{"compound": "cubic GaN(110) with a tetragonal Zr3Te(110) overlayer", "method": "r2SCAN+rVV10", "minimum interfacial distance [Å]": 1.97, "interface dipole [eV]": -0.66}
{"compound": "cubic CaS(100) with a rhombohedral PtCoO2(0001) overlayer", "method": "r2SCAN+rVV10", "minimum interfacial distance [Å]": 2.39, "interface dipole [eV]": 2.65}
{"compound": "P4/mbm Nb3B2(110) on P-4m2 InGaSb2(100) [zincblende (110)]", "method": "r2SCAN+rVV10", "minimum interfacial distance [Å]": 2.63, "interface dipole [eV]": 0.50}
{"compound": "Fd-3m MgAl2O4(100) on Fd-3m Si(100), fit 2", "method": "r2SCAN+rVV10", "minimum interfacial distance [Å]": 1.74}
{"compound": "cubic BN(110) with a cubic HfRu(110) overlayer", "method": "r2SCAN+rVV10", "minimum interfacial distance [Å]": 2.09, "interface dipole [eV]": -0.446}
{"compound": "tetragonal BaTe3(001) with a cubic ZnGa2O4(100) overlayer", "method": "r2SCAN+rVV10", "minimum interfacial distance [Å]": 2.19}
{"compound": "tetragonal NiSi3P4(102) with a cubic YMg(110) overlayer", "method": "r2SCAN+rVV10", "minimum interfacial distance [Å]": 2.63, "interface dipole [eV]": -1.09}
{"compound": "I41md NbAs(001) on Pbcn Mo2C(111)", "method": "r2SCAN+rVV10", "minimum interfacial distance [Å]": 2.19}
{"compound": "hexagonal Ti(0001) with a cubic YB12(111) overlayer", "method": "r2SCAN+rVV10", "minimum interfacial distance [Å]": 2.16}
{"compound": "Pnma NiGe(101) on P63mc CdSe(11-20)", "method": "r2SCAN+rVV10", "minimum interfacial distance [Å]": 2.36, "interface dipole [eV]": -0.18}
{"compound": "P3221 SiO2(10-10) on R-3m MgB9N(0001)", "method": "r2SCAN+rVV10", "minimum interfacial distance [Å]": 1.43}
{"compound": "tetragonal ZnSb2O6(100) with a cubic Cu(111) overlayer", "method": "r2SCAN+rVV10", "minimum interfacial distance [Å]": 1.93, "interface dipole [eV]": -1.50}
{"compound": "hexagonal InGaO3(10-10) with a tetragonal Nb4O5(201) overlayer", "method": "r2SCAN+rVV10", "minimum interfacial distance [Å]": 1.93, "interface dipole [eV]": -0.399}
{"compound": "tetragonal TaP(001) with a cubic Cu(100) overlayer, coincidence cell 3", "method": "r2SCAN+rVV10", "minimum interfacial distance [Å]": 2.47, "contact potential difference [eV]": 0.0977}
{"compound": "hexagonal BaTiSi3O9(11-20) with an orthorhombic Ta3N5(110) overlayer", "method": "r2SCAN+rVV10", "minimum interfacial distance [Å]": 1.71}
{"compound": "Cmc21 Si2N2O(100) on C2/c SrGa4O7(100)", "method": "r2SCAN+rVV10", "minimum interfacial distance [Å]": 1.65}